Computed values

CuZn3Ga (Cmcm) / r2SCAN / absorption of a small sphere in water (400 to 700 nm) 6.9 μm²/μm³ / absorption of a small sphere in water (700 to 1350 nm) 3.1 μm²/μm³
ZnAg$_{5}$ (R32, No. 155) / r2SCAN / absorption of a small sphere in water (400 to 700 nm) 21 μm²/μm³ / absorption of a small sphere in water (700 to 1350 nm) 1.4 μm²/μm³
LaMgRh4 (F-43m) / r2SCAN / absorption of a small sphere in water (400 to 700 nm) 18 μm²/μm³ / absorption of a small sphere in water (700 to 1350 nm) 3.5 μm²/μm³
Sc2CoPd (P4/mmm) / r2SCAN / absorption of a small sphere in water (400 to 700 nm) 19 μm²/μm³ / absorption of a small sphere in water (700 to 1350 nm) 6.7 μm²/μm³
La8O5N3 (R-3m) / r2SCAN / absorption of a small sphere in water (400 to 700 nm) 43 μm²/μm³ / absorption of a small sphere in water (700 to 1350 nm) 6.2 μm²/μm³
Ir$_{3}$Ru$_{3}$V$_{2}$ (Pm, No. 6) / r2SCAN / absorption of a small sphere in water (400 to 700 nm) 5.2 μm²/μm³ / absorption of a small sphere in water (700 to 1350 nm) 2.7 μm²/μm³
Ni4CuN (C2/c) / r2SCAN / absorption of a small sphere in water (400 to 700 nm) 18 μm²/μm³ / absorption of a small sphere in water (700 to 1350 nm) 5.1 μm²/μm³
Ag$_{3}$Pd$_{2}$Ca (P6/mmm, No. 191) / r2SCAN / absorption of a small sphere in water (400 to 700 nm) 27 μm²/μm³ / absorption of a small sphere in water (700 to 1350 nm) 6.8 μm²/μm³
Cu$_{2}$MgYGe$_{2}$ (P$\bar{3}$m1, No. 164) / r2SCAN / absorption of a small sphere in water (400 to 700 nm) 14 μm²/μm³ / absorption of a small sphere in water (700 to 1350 nm) 8.9 μm²/μm³
Ni$_{2}$Sc$_{4}$C$_{5}$ (Pmm2, No. 25) / r2SCAN / absorption of a small sphere in water (400 to 700 nm) 17 μm²/μm³ / absorption of a small sphere in water (700 to 1350 nm) 5.7 μm²/μm³
ordered Sr$_{0.5}$Ca$_{0.5}$Ir$_{2}$ (F$\bar{4}$3m, No. 216) / r2SCAN / absorption of a small sphere in water (400 to 700 nm) 11 μm²/μm³ / absorption of a small sphere in water (700 to 1350 nm) 2.3 μm²/μm³
PtRh$_{2}$RuLa$_{6}$ (R3, No. 146) / r2SCAN / absorption of a small sphere in water (400 to 700 nm) 14 μm²/μm³ / absorption of a small sphere in water (700 to 1350 nm) 5.4 μm²/μm³